compound; space group; method; unit cell volume (8 atoms) [Å³]
Co₂GaAs; P2₁; SevenNet-l3i5 (machine-learned potential); 100.9